| Crystal | Space group | System | Method | Remark | Result |
|---|---|---|---|---|---|
| stibnite-type BiSbSe3 | - | - | DFT-r2SCAN | - | r2SCAN electronic dielectric constant 15.14 |
| NASICON-type RbSn2(PO4)3 | - | native tin interstitial | r2SCAN with HSE06 band edges | further charges may be stable | zero-phonon transition energy for electron capture by the q = +4 defect 4.67 eV; structural relaxation energy after a defect of charge +4 captures an electron 1.58 eV; avg. phonon energy (e⁻ capture at q = +4) 64 meV; lower bound to the Huang-Rhys S factor for electron capture at a centre in charge state +4 24.8; classical CC-diagram barrier to nonradiative electron trapping by a defect of charge +4 1.51 eV; peak emission energy Eem for electron capture at charge +4 (if radiative) 3.09 eV |
| Sr2Cu2Si | C2/c | - | DFT-r2SCAN | - | Cu–Si nearest-neighbor distance 2.47 angstrom; Sr–Cu nearest-neighbor distance 3.14 angstrom |
| Y4GaTeS2 | P2/m | - | DFT-r2SCAN | - | elastic tensor component C46 24.0 GPa |
| LuCuO3 | Pnma | (100) face, t_film = 9.1 Å | DFT-HSE06 | - | calculated minimum vertical band gap 1.838 eV |
| CaPr2YZn2 | P21/m | (101) face | DFT-r2SCAN | - | specific surface energy 0.90 J/m² |
| Y6AgAl5 | Cmmm | - | DFT-r2SCAN | - | width of the energy range where the principal components of Re ε differ in sign 0.00 eV; avg. Im ε_inter for λ from 800 to 2500 nm 21 |
| ZnAlAsSe | R3m | Zn vacancy, in the growth that favours it most | r2SCAN with HSE06 band edges | further charges may be stable | formation energy with the Fermi level at midgap 1.20 eV |
| MnP-type PdGe | Pnma | - | DFT-r2SCAN | - | density of states at the Fermi energy 0.26 per eV per atom |
| Ag3HfTe4 | P-43m | - | r2SCAN+rVV10 | - | modulus of rigidity 4 GPa; E 12 GPa |
| Ta(110)/SiGe(110) interface | - | - | r2SCAN+rVV10 | this method failed a lab check: work of separation | W_sep 3.53 J/m² |
| dihafnium nitride | P42/mnm | - | DFT-r2SCAN | - | Hf–N nearest-neighbor distance 2.22 angstrom |
| Na2MgSiS4 | I-42m | - | r2SCAN+D4 | - | mean atomic volume 19.7 Å³ per atom |
| Sn4Se2STe | Cmmm | - | SevenNet-l3i5 (machine-learned potential) | - | K0 48 GPa |
| W2TeSeS2 | P3m1 | - | r2SCAN+rVV10 | - | B/G 1.41; compressional wave velocity 3.51 km s⁻¹; vt 2.12 km s⁻¹; average elastic wave velocity vm 2.34 km s⁻¹; θD 255 K; κ_min 0.58 W m-1 K-1 |
| SrCuV2O7 | Pnma | - | r2SCAN+U | - | μ0M 0.080 T |